Simulation summary

Li4AgCl5 (lithium silver chloride) (I4/mmm, #139)
functional: PBE
unit cell volume (20 atoms): 373.5 Å³
volume per atom: 18.68 Å³

CaTi2SnO6 (calcium titanium tin oxide) (Fm-3m, #225)
functional: MACE-MPA-0 (machine-learned potential)
conventional cell volume: 482.1 Å³
number of atoms in the cell: 40